Simulation summary

According to DFT (r2SCAN), tetragonal Zr$_{4}$MoZn$_{3}$ (P4/mmm) has a calculated bandgap energy of 0.0 eV.

At the hybrid DFT (HSE06) level, CsBaVO4 (P212121, no. 19) shows a calculated bandgap energy of 5.6 eV.

According to r2SCAN+SOC, the (1 0 0) face of monoclinic Zr$_{3}$Ta$_{2}$C$_{5}$ (C2/m) (4.7 Å film) has a calculated bandgap energy of 0.0 eV.

According to hybrid DFT (HSE06), BaAg2OsCl8 (P-1) has a calculated bandgap energy of 1.5 eV.

According to hybrid DFT (HSE06), triclinic C$_{16}$H$_{24}$MgN$_{2}$O$_{8}$ (P$\bar{1}$) has a calculated bandgap energy of 4.7 eV.

At the hybrid DFT (HSE06) level, tetragonal Y$_{5}$CoAu$_{4}$ (P4/mmm) shows a calculated bandgap energy of 0.0 eV.

According to hybrid DFT (HSE06), the (0 1 0) face of orthorhombic Nb$_{2}$C (Pnma) (9.2 Å film) has a calculated bandgap energy of 0.0 eV. Experimentally, bulk NbC0.5 (alloy, orthorhombic) has a band gap of 0 eV (a metal, no gap).

According to hybrid DFT (HSE06), orthorhombic RbAgCuTaS$_{4}$ (Ama2) has a calculated bandgap energy of 3.0 eV.

At the hybrid DFT (HSE06) level, tetragonal SrAgTeF (P4/nmm) shows a calculated bandgap energy of 2.2 eV.

At the hybrid DFT (HSE06) level, ScIrCl6 (C2) shows a calculated bandgap energy of 3.6 eV.

According to r2SCANh, orthorhombic Cu$_{3}$AsSe$_{4}$ (Pmn2$_{1}$) has a calculated bandgap energy of 0.2 eV. Measurements on Cu3AsSe4 (I-42m) find a band gap of 0.88 eV (298 K).

At the hybrid DFT (HSE06) level, monoclinic CaAu$_{2}$GeSe$_{2}$S$_{2}$ (C2) shows a calculated bandgap energy of 1.7 eV.